formula  symmetry  functional  result
In3Ga4P6As  R3m  r2SCAN+D3(BJ)  volume of the conventional unit cell (hexagonal axes) 950.1 Å³; number of formula units Z 3
Zr4HfO10 (zirconium hafnium oxide)  R-3m  SevenNet-l3i5 (machine-learned potential)  unit cell volume (hexagonal axes) 507.7 Å³; number of formula units Z 3
LiH2AsO4 (lithium dihydrogen arsenate)  C2/c  r2SCAN+D4  conventional cell volume (Z = 4) 266.2 Å³; volume per atom 8.320 Å³
PdPt3O2Cl4  C2/m  r2SCAN  cell volume 412.9 Å³; number of atoms in the cell 20